When ZnSiN2(010) covered by MnS(100) is calculated with r²SCAN+rVV10, the work of separation W_sep is 2.05 J/m², the shortest film–substrate distance is 2.05 Å and the interface dipole potential is -0.81 eV.
When hexagonal Si3N4(10-10) covered by Sm2O2Se(01-11) is calculated with r²SCAN+rVV10, the work of separation W_sep is 1.90 J/m², the shortest film–substrate distance is 1.66 Å and the interface dipole potential is -1.51 eV.